With r2SCAN+U, we obtain for NiRhF6 (R-3) a Curie temperature of 55 K, a mean field temperature of 72 K, a Curie Weiss temperature of 63 K, a magnon bandwidth of 50 meV, a spin wave stiffness of 67 meV Å² and an exchange stiffness of 0.85 pJ/m.